DFT results

Rb3CaAs2O6 (P-3m1) by r²SCAN → formation energy from the elements -1.9 eV/atom
CdHg3S2Te2 (R3m) by GGA-PBEsol → formation energy from the elements -0.2 eV/atom
Pt4Ag3Sn (I4/mmm) by r²SCAN → formation energy from the elements -0.2 eV/atom
ZnSb2Se (#160) by optB88-vdW → formation energy from the elements -0.2 eV/atom
Ca3V2O7 (#4) by r²SCAN+U → formation energy from the elements -3.0 eV/atom
CaLaIrGa (Amm2) by r²SCAN → formation energy from the elements -0.7 eV/atom
Cd4SbAsI2 (I-4) by AM05 → formation energy from the elements -0.3 eV/atom
Li5AsO (#40) by r²SCAN+rVV10 → formation energy from the elements -1.3 eV/atom
CaLaGa3OS6 (#4) by r²SCAN → formation energy from the elements -1.7 eV/atom
CsGdOs4Si4 (P4/mmm) by r²SCAN → formation energy from the elements -0.4 eV/atom
MnCo3 (#123) by MACE-MPA-0 (machine-learned potential) → formation energy from the elements 0.1 eV/atom
AcBeSi (P63/mmc) by r²SCAN → formation energy from the elements -0.5 eV/atom
Sn2Ge2SSe3 (#6), superlattice with a 4 + 4 repeat by rev-vdW-DF2 → formation energy from the elements -0.4 eV/atom
CoMnCr4S8 (#216) by r²SCAN → formation energy from the elements -1.0 eV/atom
La3N2Br3 (#63) by r²SCAN+rVV10 → formation energy from the elements -2.0 eV/atom
RhNi3Al4 (#123) by GGA-PBEsol → formation energy from the elements -0.8 eV/atom
MgScHf2N4 (#74) by r²SCAN → formation energy from the elements -1.9 eV/atom
B2 HoRh by BEEF-vdW → formation energy from the elements -0.9 eV/atom; vs experimental value: formation enthalpy = -174 kJ/mol (298 K, high temperature calorimetry)
MnFe2 (C2/m) by r²SCAN → formation energy from the elements 0.1 eV/atom
La8Sn5As (#82) by r²SCAN → formation energy from the elements -1.0 eV/atom
YNi2In (P63/mmc) by HSE (remark: doubtful: it includes the strain energy of another functional's geometry) → formation energy from the elements -0.4 eV/atom
BaTlAs (P3m1) by HSE (remark: doubtful: it includes the strain energy of another functional's geometry) → formation energy from the elements -0.8 eV/atom
AmO2 (#225) by r²SCAN → formation energy from the elements -3.1 eV/atom; vs experimental value: formation enthalpy = -3.22 eV/atom (fluorite)
TaNb2Bi3 (#109) by mBEEF → formation energy from the elements 0.3 eV/atom
K3Sc3NpTe8 (R-3m) by r²SCAN+rVV10 → formation energy from the elements -1.4 eV/atom
L12-ordered CrPt3 by r²SCAN → formation energy from the elements -0.3 eV/atom
LiTlZrCl6 (#163) by r²SCAN+rVV10 → formation energy from the elements -2.0 eV/atom
La6Ga2Si (#71) by r²SCAN → formation energy from the elements -0.5 eV/atom
In3Al2As4Sb (#160) by GGA-PBEsol → formation energy from the elements -0.2 eV/atom
spinel MgMn2O4 (#141) by r²SCAN → formation energy from the elements -2.4 eV/atom
GaPO3S (#1) by r²SCAN → formation energy from the elements -1.8 eV/atom
wurtzite AlN (#186) by r²SCAN → formation energy from the elements -1.6 eV/atom; vs experimental value: formation enthalpy = -318.4 kJ/mol (wurtzite, 300 K)